DFT results

With r²SCAN, we obtain for Al2Ru [I4/mmm, tetragonal] a square root of the per-axis mean-square displacement (MSD) of Ru at 298 K of 0.053 Å and a square root of the per-axis mean-square displacement (MSD) of Al at 298 K of 0.067 Å.

Calculations on Cu6TaO8 [F222] with r2SCAN+U yield a total magnetic moment per atom of 0.1 Bohr magnetons per atom.

Calculations on InGa2N3 [I-4m2] with PBEsol on HSE06 bands + spin-orbit coupling yield a basal-plane hole mobility at 300 K of 113.7 cm²/(V s), a hole mobility along the c axis at 300 K of 97.18 cm²/(V s), a hole mobility along the stress direction at 300 K of 97.18 cm²/(V s) and an average hole mobility perpendicular to the stress at 300 K of 113.7 cm²/(V s).

With SOGGA, we obtain for GaZnTi6 [Pm-3, cubic] (+3% equibiaxial strain in (001)) an atomic volume of 16 Å³/atom.

With r2SCAN + spin-orbit coupling, we obtain for electrons in AlY2F9 [P-3m1, trigonal] a Seebeck coefficient at 600 K and a carrier concentration of 1e+18 cm⁻³ of -528 μV K⁻¹, a Seebeck coefficient at 600 K and a carrier concentration of 1e+19 cm⁻³ of -332 μV K⁻¹ and a Seebeck coefficient at 600 K and a carrier concentration of 1e+20 cm⁻³ of -152 μV K⁻¹.

Calculations on rock-salt TiC [Fm-3m] (+2% uniaxial strain along [111]) with r²SCAN yield a softest optical mode frequency at q = 0 (negative if unstable) of 491.4 cm⁻¹.

With r2SCAN+U, we obtain for KPuSn2F8 [P-1] a spin splitting between the valence band edges of 1.61 eV and an onset of opposite-spin states above the bottom of the conduction band of 0.37 eV.

With r2SCAN+rVV10, we obtain for HgAg2Se2 [P21/c, monoclinic] a mass density of 8.49 g/cm3, a decomposition energy ΔEd (compound minus competing phases) of 10 meV atom⁻¹ and a cohesive energy of 2.66 eV/atom.

Calculations on PuNiTlS3 [Cmcm, orthorhombic] with r²SCAN yield a free-carrier plasma frequency of 0.39 eV, a root mean square (RMS) electron velocity on the Fermi surface of 0.75 ×10⁵ m/s, an electrical resistivity times electron MFP of 289 ×10⁻¹⁶ Ω m², a lowest plasma frequency ωp of 0.12 eV, a largest principal value of ωp of 0.62 eV and a ρ0λ along the best axis of 121 ×10⁻¹⁶ Ω m².

Calculations on the (010) surface of Cd3Pt2Ho2 [Cmmm, orthorhombic] with r²SCAN yield a γ_surf of 0.9 J m⁻².

With r2SCAN with HSE06 band edges, we obtain for nitrogen incorporated on the oxygen sublattice in Hf4CaSr3O12 [Pm, monoclinic] (Wyck. 2c, x/a = 0.71, y/b = 0.29, z/c = 0.69) (remark: further charges may be stable) a no-phonon line energy for electron trapping by the defect in charge state 0 of 3.59 eV, a lattice reorganization energy λ (e⁻ capture, initial q = 0) of 1.23 eV, a mean phonon energy of the q → q − 1 electron-capture transition with q = 0 of 52 meV, a lower limit of the Huang-Rhys parameter for electron capture at q = 0 of 23.8 and an emission peak energy for radiative electron capture in charge state 0 of 2.36 eV.

Calculations on Bi2GeO5 [Cmc21, orthorhombic] with G0W0 from r2SCAN, with spin-orbit coupling where it matters, averaged at 300 K, over all directions yield an average hole effective mass (G0W0) of 2.00 m0.

Calculations on the (010) surface of BaTe2O6 [Cmcm, orthorhombic] (terminated by Ba over O and 4 O) with r²SCAN yield a direction-averaged surface stress (tensile positive) of -1.0 N/m.

With r2SCAN+rVV10, we obtain for Ag2NaRbSe2 [P-3m1, trigonal] an abs(CQ) for Na of 0.706 MHz, a highest Na NQR frequency of 0.353 MHz, an EFG Vzz (Ag) of 13.5 ×10²¹ V/m², an EFG asymmetry parameter η at the Ag site of 0.00, an EFG Vzz (Se) of -14.6 ×10²¹ V/m² and an EFG asymmetry parameter η at the Se site of 0.00.

With r²SCAN, we obtain for Au2YSi2 [I4/mmm, tetragonal] a square root of the per-axis mean-square displacement (MSD) of Y at 298 K of 0.090 Å, a square root of the per-axis mean-square displacement (MSD) of Au at 298 K of 0.102 Å and a square root of the per-axis mean-square displacement (MSD) of Si at 298 K of 0.086 Å.

With r2SCAN+U, we obtain for CuHo2SrO5 [Pnma, orthorhombic] (remark: 4f levels left out) an energy above hull (E_hull) of 22 meV atom⁻¹, a mass density of 7.93 g/cm3 and a net moment of the non-4f electrons of 0.00 μB per formula unit.

Calculations on the 237Np Mössbauer spectrum of NpBi2AgO8 [P-1, triclinic] with r²SCAN yield a Np isomer shift relative to NpAl2 of -75 mm/s.

With r²SCAN, we obtain for the (0001) surface of Pd6La2P [R-3m, rhombohedral] (film thickness 17.0 Å) a near-Fermi-level density of states (DOS, window half-width ≈ 0.2 eV) of 0.449 states/eV per atom.

With r²SCAN, we obtain for In4CoSr [Pmma, orthorhombic] a formation energy per atom of -0.3 eV/atom.

Calculations on C15H18BrNO4S [P21] with r2SCAN+rVV10 yield an abs(CQ) for S of 46.7 MHz, a highest S NQR frequency of 24.7 MHz, an EFG Vzz (Br) of 74.6 ×10²¹ V/m², an EFG asymmetry parameter η at the Br site of 0.08, an abs(CQ) for Br of 557 MHz and a highest Br NQR frequency of 279 MHz.

With r2SCAN+U, we obtain for Na2Cu3(SeO3)4·4H2O [P21/c, monoclinic] a distance between the nearest hydrogen and oxygen atoms of 0.98 Å, a distance between the nearest selenium and oxygen atoms of 1.68 Å, a distance between the nearest copper and oxygen atoms of 1.95 Å and a distance between the nearest sodium and oxygen atoms of 2.33 Å.

With r2SCAN+rVV10, we obtain for PtY2P2S [Cm, monoclinic] a theoretical bandgap energy of 0.0 eV.

With r²SCAN, we obtain for AgFe2Sc5 [I4/mcm, tetragonal] a total magnetic moment per atom of 0.2 Bohr magnetons per atom.

With r²SCAN, we obtain for Pd2Gd2O7 pyrochlore a total magnetic moment per atom of 0.0 Bohr magnetons per atom.

With SevenNet-0 (machine-learned potential), we obtain for WLuBa2O6 [P4/mmm, tetragonal] (ordered, space group P4/mmm, 67% unlike pairs) an atomic volume of 15 Å³/atom.

With r2SCAN+rVV10, we obtain for a film of AgBr (100) (Fm-3m) on WSe2 (0001) (P63/mmc), fit 2 a work per unit area to separate the interface into two free surfaces of 0.392 J m⁻², a shortest interfacial contact distance of 3.40 Å and an interface dipole potential step ΔV of 0.472 eV.

With PBE0, we obtain for carbon incorporated on the silicon sublattice neighboring oxygen incorporated on the nitrogen sublattice in β-Si3N4 (remark: the host may rearrange around O_N(-1)) a binding energy Eb (energy released on pairing) for C(Si)^{×} + O(N)′ → (C(Si)-O(N))′ of 2.57 eV and a binding energy Eb (energy released on pairing) for C(Si)′ + O(N)′ → (C(Si)-O(N))′′ of 2.25 eV.

With r²SCAN, we obtain for SnSrO3 [P21/c, monoclinic] a K0 of 122 GPa.

Calculations on ZnAuIrHf [I-4m2, tetragonal] with r²SCAN yield an abs(CQ) for Zn of 3.58 MHz and a highest Zn NQR frequency of 1.08 MHz.

Calculations on Ba3TeS2 [P-3m1, trigonal] with r2SCAN + spin-orbit coupling yield an intrinsic thermopower at 900 K with a scattering rate proportional to the density of states of -660 μV K⁻¹.

With Boltzmann equation in r2SCAN+U, with Na's mass set to 39.1, we obtain for NaCuO2 [C2/m] (temperature: 300, mass of: Na, mass: 39.1) a fraction of κL due to wave-like tunneling at 300 K from the r2SCAN+U Boltzmann transport equation with one element's atomic mass altered of 1.27 %, a τ_4ph⁻¹/τ_tot⁻¹ of heat-carrying modes (300 K, BTE, r²SCAN+U, modified mass for one element) of 14.0 %, a mean free path above which phonons carry half of the heat at 300 K (Boltzmann transport equation, r²SCAN+U, altered mass for one element) of 16.4 nm, an a-axis phonon thermal conductivity κph at T = 300 K (Boltzmann transport, r2SCAN with Hubbard U, one element's mass artificially changed) of 5.46 W m-1 K-1, a b-axis κL at 300 K (r2SCAN+U, phonon BTE, one element's mass altered) of 31.51 W m-1 K-1 and a c-axis lattice thermal conductivity at 300 K from the Boltzmann transport equation in r2SCAN+U with the atomic mass of one element modified of 6.38 W m-1 K-1.

Calculations on ZnMn3S2Te2 [Pm, monoclinic] with GGA-PBEsol yield an atomic volume of 23 Å³/atom.